Computed values

According to DFT (r2SCAN), CuAu-ordered CuInS$_{2}$ in P$\bar{4}$m2, tetragonal has a vibrational free energy at 50 K of 34 meV per atom, a vibrational free energy at 100 K of 30 meV per atom, a vibrational free energy at 200 K of 11 meV per atom, a vibrational free energy at 298 K of -19 meV per atom, a vibrational free energy at 600 K of -152 meV per atom and a vibrational free energy at 1000 K of -387 meV per atom. According to DFT (r2SCAN), a (01$\bar{1}$)-oriented CoNi$_{7}$Si$_{8}$ surface in P$\bar{1}$, triclinic (outermost layer Ni, subsurface Si, Ni, Si, Si and Ni) has a surface energy per unit area of 2.11 J/m2. At the MACE-MPA-0 (machine-learned potential) level, ordered BaCa$_{4}$Zn$_{0.5}$Cd$_{0.5}$ in I4/mmm, tetragonal shows a ΔH$_{f}$ of -0.08 eV/atom. At the DFT (r2SCAN) level, Sc$_{4}$Mg$_{3}$Ag$_{3}$ in R$\bar{3}$m, rhombohedral shows an atomic volume of 20.7 Å³ per atom. At the DFT (r2SCAN) level, BaPdMoO6 in P312 (at 600 K) shows a cubic force at classical thermal amplitudes (% of harmonic) of 23, a percentage contribution of four-phonon processes to the scattering of heat-carrying phonons of 16 and a percent of lattice heat conduction due to interband phonon tunneling of 25. According to r²SCAN+rVV10, silicon aluminum lanthanum oxynitride glass (Si$_{0.59}$Al$_{0.25}$La$_{0.16}$O$_{1.154}$N$_{0.427}$) (remark: a learned potential made the glass) has an average Z*(Al) of 2.70 e, an average Z*(La) of 3.98 e, an average Z*(N) of -2.26 e, an average Z*(O) of -1.93 e and an average Z*(Si) of 3.20 e. According to DFT (r2SCAN), Ti$_{2}$WO$_{6}$ in P$\bar{3}$1m, trigonal has a theoretical band-gap energy of 0.00 eV. According to DFT (r2SCAN), Pt$_{3}$Ga$_{2}$Sn in P2$_{1}$/m, monoclinic has a ΔH$_{f}$ of -0.59 eV/atom.